First-principles data

CoRu3Ir12 (P4/mmm), 99Ru Mössbauer spectrum by DFT-r2SCAN -> average isomer shift relative to Ru metal -0.19 mm/s